P63mc MoN(11-20) on Pnma Tl2BeF4(100) was studied in r²SCAN+rVV10 with HSE06 band edges (remark: this method failed a lab check: a barrier's change between two metals on one substrate), where its electron injection barrier equals 1.18 eV and its hole injection barrier equals 3.89 eV.
Within r²SCAN with HSE06 band edges, Ca substituting for Rb (Ca_Rb) in Rb3PdH5 (P4/mbm, tetragonal) (Wyckoff position 4h (0.18, 0.68, 0.5)) (remark: further charges may be stable) is found to have a number of unpaired spins in charge state +1 of 0.00 and a number of unpaired spins in charge state 0 of 1.
PtSnS4 (R-3m) was studied in r²SCAN+rVV10, where its modulus of rigidity (G) equals 25 GPa and its modulus of elasticity in tension equals 63 GPa.
Within rVV10, SnMoTe4 (Cm) is found to have a bulk modulus of 36 GPa.
β-Al1.5In0.5O3/β-AlGaO3 on β-Al1.5In0.5O3(001) was studied in a dielectric-dependent hybrid with spin–orbit coupling (remark: this method failed a lab check: barrier for holes), where its valence band offset (β-Al1.5In0.5O3 relative to β-AlGaO3) equals -0.145 eV.
MnH2CPO6 (C2/m, monoclinic) was studied in r²SCAN+U, where its E_hull equals 25 meV per atom and its D_calc equals 2.81 g cm⁻³.
Ba2CuSnS5 (Cmc21) was studied in r²SCAN+rVV10, where its unsigned on-site spin magnetic moment (Cu, w/ SOC) equals 0.26 Bohr magnetons.
Within r²SCAN+rVV10, RbNaIrBr6 (P312, trigonal) is found to have a V/N of 34 A^3/atom.
Within r²SCAN+U, Fe2Ge3O8 (C2/m) is found to have an E_hull of 36 meV per atom and a D_calc of 5.51 g cm⁻³.
Within HSE06 with spin–orbit coupling, electrons as charge carriers in IrSbSe4 (C2/m, monoclinic) is found to have a maximum power factor divided by relaxation time at room temperature of 27 ×10¹⁰ W/(m K² s), a maximum power factor divided by relaxation time at 600 K of 52 ×10¹⁰ W/(m K² s) and a maximum power factor divided by relaxation time at 900 K of 66 ×10¹⁰ W/(m K² s).
Within r²SCAN, FePt4 (R-3m, rhombohedral) is found to have an avg. Bader charge (Fe) of 0.72 e and an avg. Bader charge (Pt) of -0.18 e.
HgTe2 (P-421m, tetragonal) was studied in r²SCAN+rVV10, where its V/N equals 34 A^3/atom.
Within r²SCAN, Ti6Ni5Ga (P-1, triclinic) is found to have an elastic modulus c11 of 214 GPa, an elastic modulus c12 of 130 GPa, an elastic modulus c13 of 117 GPa, an elastic modulus c22 of 213 GPa, an elastic modulus c23 of 126 GPa and an elastic modulus c33 of 229 GPa.
amorphous Si16Se73Te11 was studied in r²SCAN with HSE06's shift (remark: a learned potential made the glass), where its n at 1550 nm equals 2.653.
Sc5Co4Ni (P4/mmm) (+1.6% uniaxial strain along [100]) was studied in r²SCAN, where its near-Fermi-level density of states (DOS, window half-width ≈ 0.2 eV) equals 0.389 states/eV per atom, its spin polarisation of the electronic states near the Fermi level equals 26.72 %, its largest single-site spin moment (m_max) equals 1.154 Bohr magnetons, its E_strain equals 2.113 meV per atom and its σ (uniaxial, tension positive) equals 2.734 GPa.
Within r²SCAN, Ti2WZn (P4/mmm, tetragonal) is found to have an EFG tensor eigenvalue V_zz for Zn of -2.97 ×10²¹ V/m², an EFG asymmetry parameter η at the Zn site of 0.00, a size of the Zn NMR quadrupolar coupling C_Q of 8.75 MHz and a position of the highest-frequency peak in the zinc NQR spectrum of 2.63 MHz.
CuInSeS (R3m) was studied in r²SCAN, where its size of the S NMR quadrupolar coupling C_Q equals 7.09 MHz and its position of the highest-frequency peak in the sulfur NQR spectrum equals 3.54 MHz.
A neutral vacancy on the Al sublattice (V_Al) (site 1 of 3) in In2Ga3Al3Sb8 (P1, triclinic) (32 atoms per supercell) was studied in r²SCAN, where its mean radial displacement of the defect's first coordination shell (positive outward) equals -0.252 Å and its greatest distance moved by any host atom equals 0.500 Å.
A (110)-oriented slab of HfPt2Au (thickness ~12 Å, Pd replacing the outermost Au atoms) was studied in PBEsol, where its ⟨d_NN⟩ equals 2.737 Å, its thickness between the outermost atoms equals 9.711 Å and its distance from a substituted site to the nearest host atom in the film equals 2.798 Å.
Cs3SbF8 (P63mc) was studied in r²SCAN, where its average electron effective mass equals 1.20 m_0.
NiPt3Al4 (R3, rhombohedral) was studied in r²SCAN, where its elastic modulus c11 equals 312 GPa, its elastic modulus c12 equals 143 GPa, its elastic modulus c13 equals 135 GPa, its elastic modulus c33 equals 299 GPa, its elastic modulus c44 equals 83.1 GPa and its elastic modulus c14 equals 6.5 GPa.
Ni12InSn3 (P4/mmm, tetragonal) was studied in r²SCAN, where its plasma frequency equals 2.11 eV, its rms band velocity at the Fermi level equals 1.84 ×10⁵ m/s, its figure of merit ρ_0λ equals 25.6 ×10⁻¹⁶ Ω m², its plasma frequency along the direction where it is lowest equals 1.77 eV, its Drude plasma energy (maximum over directions) equals 2.27 eV and its best-axis ρλ equals 22.0 ×10⁻¹⁶ Ω m².
A small electron polaron in AgCd2AlS4 (I-42m, tetragonal) was studied in r²SCAN (remark: no self-trapped carrier was found), where its self-trapping energy equals 0.00 eV.
Within r²SCAN, MgCu4Al8 (I4/mmm) is found to have a plasma frequency of 5.08 eV, an rms band velocity at the Fermi level of 7.80 ×10⁵ m/s, a figure of merit ρ_0λ of 16.3 ×10⁻¹⁶ Ω m², a plasma frequency along the direction where it is lowest of 5.07 eV, a Drude plasma energy (maximum over directions) of 5.10 eV and a best-axis ρλ of 16.3 ×10⁻¹⁶ Ω m².